Computed values

1. monoclinic InAl2Sb3(010) surface (No. 9), InAlSb2 termination above Al2Sb2: r²SCAN+rVV10 onset of empty surface states below the bulk CB edge 0.37 eV, isotropic part of the surface stress tensor (positive for tension) 0.5 N/m
2. tetragonal NaGdO2(101) surface (No. 141), Na termination above O: DFT-r2SCAN onset of empty surface states below the bulk CB edge 0.67 eV, isotropic part of the surface stress tensor (positive for tension) 0.2 N/m